tetragonal Sr2ZrSnO6 in P4/mmm; LDA; unit cell volume (10 atoms) 134.5 Å³
AlNiCu in P4mm; HISS; cell volume (Z = 2) 72.04 Å³
double perovskite NaCa2IO6; r²SCAN; volume of the conventional unit cell (20 atoms) 253.6 Å³
monoclinic KSbP2S6 in P2_1; r²SCAN; cell volume (Z = 2) 513.2 Å³; volume per atom 25.66 Å³
CdSnAs2 in Ama2; SevenNet-l3i5 (machine-learned potential); unit cell volume 949.6 Å³; number of atoms in the cell 32
triclinic Sr2Pb6La4V5S22 in P-1; r2SCAN+rVV10; cell volume V 885.7 Å³; number of atoms in the cell 39
tetragonal MgCuZn2O4 in I-42m; MACE-MPA-0 (machine-learned potential); conventional cell volume 197.0 Å³; number of formula units Z 2; volume per atom 12.31 Å³
RhV2Te6 in C2/m; r2SCAN+rVV10; unit cell volume (18 atoms) 459.9 Å³